Computed values

DFT (r2SCAN) predicts that hexagonal VTaC2 (P-6m2, No. 187) has a volume of the unit cell of 47.62 Å³ and a number of atoms in the cell of 4.